Computed values

| Compound | Symmetry | Method | Bulk modulus [GPa] | experiment |
|---|---|---|---|---|
| Y₃AlO₆ | R3 | MACE-MPA-0 (machine-learned potential) | 151 | - |
| SnGe₃O₈ | Immm | DFT (r2SCAN) | 234 | - |
| fluorite-type PtSn₂ | Fm3̄m | r2SCAN+rVV10 | 112 | - |
| magnesite (MgCO3) | R-3c | rev-vdW-DF2, Reuss's bound, as under hydrostatic pressure | 106 | bulk modulus 103 GPa (magnesite) |
| BaPd2Al5 | Immm | DFT (r2SCAN) | 73 | - |
| CsRb₂Cu₃As₂ | R3̄m | r2SCAN+rVV10 | 27 | - |
| Rh₂TlAs₂ | I4/mmm | DFT (PBEsol) | 65 | - |
| La₄SiSbSe₂ | P2/m | r2SCAN+rVV10 | 64 | - |
| C₄H₆ON₂S₂ | P1̄ | r2SCAN+rVV10 | 12 | - |
| UReB3 | P63/mmc | DFT (r2SCAN) | 250 | - |
| Mn9Fe4Ga11 | Cmmm | DFT (r2SCAN) | 98 | - |
| C14 Laves phase KNa₂ | - | DFT (r2SCAN) | 6 | - |
| LaY₂In₃ | P4/mmm | DFT (r2SCAN) | 58 | - |
| NaBaP | P6̄2m | r2SCAN+rVV10 | 37 | - |
| InHf₂Te₄ | P2/m | r2SCAN+rVV10 | 28 | - |
| FePd7Be8 | Pm-3m | DFT (r2SCAN) | 190 | - |
| V₂RuGa | Immm | DFT (r2SCAN) | 173 | - |
| SrScPt₂Ga₂ | P3̄m1 | hybrid DFT (HSE06) | 84 | - |
| Ba₄Ti₁₁O₂₆ | P1 | DFT (r2SCAN) | 128 | - |
| Sr2AgIn | P21/m | DFT (r2SCAN) | 26 | - |
| Ba₃SrNi₂ | C2/m | r2SCAN+rVV10 | 13 | - |
| Pd2Ga2Al | P-3m1 | DFT (r2SCAN) | 133 | - |
| Li4NbO5 | P-1 | DFT (r2SCAN) | 82 | - |
| calcium magnesium orthosilicate olivine | - | DFT (r2SCAN) | 111 | bulk modulus 113 GPa (monticellite, single crystal, pressure derivative assumed 4, static compression XRD) |